Formula  Symmetry  Method  Remark  Total magnetic moment [μB per formula unit]
Mg7MnGa8Al8O32  C2  r²SCAN  the magnetic order is undecided  5.00
CaCoNiAs2  I-4m2, no. 119  r²SCAN  -  1.72
RuIrCo  P3m1, no. 156  LDA  doubtful; another spin order may be lower  0.88
Mn3InC  Pm-3m, no. 221  r²SCAN  -  0.00
Zr3Mo3P2N  P-62m, no. 189  r²SCAN  -  0.00
VMoCo4  C2/m, no. 12  GGA-PBE  doubtful; another spin order may be lower  2.72
Sr2AuBi  I4/mmm  r²SCAN+rVV10  -  0.00
VWS2Se2  P3m1, no. 156  GGA-PBE  another spin order may be lower  0.85
Cs2FeBrF6  I4/mmm, no. 139  LDA+U  another spin order may be lower  5.0
CaYO(BO3)  Pnma, no. 62  r²SCAN  -  0.00
Mg5N2Te2  Pbam, no. 55  r²SCAN+rVV10  -  0.00
CrWHS4  P3m1, no. 156  r²SCAN+rVV10  -  0.00
YAgAl2  R-3m, no. 166  r²SCAN  -  0.00
Mg14CoAlO16  P4/mmm  r²SCAN+U  -  0.00
La2Rh3Si  R-3m, no. 166  r²SCAN  -  0.00
Cu2Co2PtNi  P4/mmm  HLE17  another spin order may be lower  3.93
La3MgAlS7  P63, no. 173  r²SCAN  -  0.00
Pd2Al  I4/mmm  r²SCAN  -  0.00
SrBe2WN4  P31c, no. 159  r²SCAN  -  0.00
Ta2VPd9  P-3m1, no. 164  MVS  another spin order may be lower  3.22
chalcopyrite CdGeP2  I-42d  HSE  -  0.00
Co3Ga  I4/mmm, no. 139  r²SCAN+rVV10  -  4.87
Ge15As8Te3Br  Pm-3n, no. 223  r²SCAN+rVV10  -  0.00
K4PaU3O12  Im-3m, no. 229  r²SCAN+U  -  0.00